Calculated properties

* CdLi2GeTe4 (space group I-4): r2SCAN+rVV10 cell volume 497.0 Å³, number of atoms in the cell 16
* CuGe (space group P6/mmm): DFT-PBE cell volume (Z = 3) 98.11 Å³, volume per atom 16.35 Å³
* InHfSb (space group P4/nmm): DFT-HSE06 cell volume 144.3 Å³, number of formula units Z 2, volume per atom 24.05 Å³
* Cu2BaTeSe (space group Pnma): HSE06+D3 cell volume 448.2 Å³, number of formula units Z 4
* SnZr3N2 (space group P63/mmc): DFT-r2SCAN cell volume 185.2 Å³, number of formula units Z 2, volume per atom 15.43 Å³
* Nb3TaP4 (space group Cmmm): DFT-PBE cell volume (16 atoms) 260.3 Å³
* AgThPO (space group R-3m): DFT-r2SCAN cell volume (hexagonal axes, 24 atoms) 446.6 Å³
* TiZr2HfO8 (space group Pmm2): DFT-PBE cell volume 134.0 Å³, number of formula units Z 1